First-principles data

Calculations on Ba2CuF6 (Cmce, orthorhombic) with r2SCAN+U yield a saturation magnetisation μ_0M_s of 0.086 T.
With PET-OMat-S (machine-learned potential), we obtain for Ta4Pd4AgAu3 (C2, monoclinic) a min. optical phonon freq. at Γ (imag. as negative) of 82.28 cm-1.
With r2SCAN shifted to the HSE06 gap, we obtain for lithium zinc antimonide (F-43m, cubic) a refractive index n (λ → ∞) of 3.40, an ε_∞ of 11.6, a RI at 589 nm of 4.35, an optical absorption edge at 1 μm⁻¹ (direct transitions only) of 1.62 eV, a theoretical offset of the absorption onset above the band gap of 0.21 eV and an optical absorption edge at 10 μm⁻¹ (direct transitions only) of 2.20 eV.
With r2SCAN+SOC, we obtain for ordered GaAs0.5Sb0.5 (Pmn2_1, orthorhombic) a theoretical largest E_g near the Fermi energy of 0.226 eV and a theoretical electronic gap between occupied and empty levels of 0.226 eV. When GaAs0.5Sb0.5 (alloy, F-43m) is measured, the band gap is 0.81 eV.
Calculations on NaHf2N3 (P-3m1) with HSE06 yield a min. optical phonon freq. at Γ (imag. as negative) of 70.37 cm-1.
With r²SCAN, we obtain for TlMnIO6 (P312, trigonal) an average Tl Bader charge of 0.90 e, an average Mn Bader charge of 1.98 e, an average I Bader charge of 3.56 e and an average O Bader charge of -1.07 e.
Calculations on AgAlTeS (Cc, monoclinic) with r2SCAN+rVV10 yield an electron occupation of the 4d subshell per silver atom of 9.9, a centroid of the occupied Ag 4d PDOS (E_VBM = 0) of -3.34 eV, an electron occupation of the 3p subshell per aluminum atom of 1.7, an electron occupation of the 5s subshell per tellurium atom of 1.7, a centroid of the occupied Te 5s PDOS (E_VBM = 0) of -11.04 eV and an electron occupation of the 5p subshell per tellurium atom of 4.6.
With r²SCAN, we obtain for InGa3O6 (Cm) an electron eff. mass (23° off the (100) normal) of 0.25 mₑ, an electron effective mass at 23° from the c axis of 0.26 mₑ and an effective electron mass in the b direction of 0.27 mₑ.
Calculations on substitutional In on the Si site at the β-Si3N4/Si(111) interface (1.95·10¹⁴ at./cm²) with HSE06 (remark: the reference site may not be converged; an idealized interface; this method failed its lab check) yield a ΔE_seg (bulk Si → interface) of -0.84 eV.
With r2SCAN+rVV10, we obtain for Fr2SnSeS2 (C2/m, monoclinic) a NN Sn–S separation of 2.34 Å, a NN Sn–Se separation of 2.47 Å and a NN Fr–S separation of 3.46 Å.
Calculations on a (110) slab of Pb6S5 (C2/m, monoclinic) (film thickness 5.9 Å) with LDA (remark: doubtful: the average over energy may be far from the value at the Fermi level itself, and can even change the other way) yield an average DOS within approximately ±0.2 eV of the Fermi level of 0.359 states/eV per atom.
Calculations on BiZrSi2O8 (I-4m2, tetragonal) with r²SCAN yield a DOS(E_F) of 0.21 per eV per atom.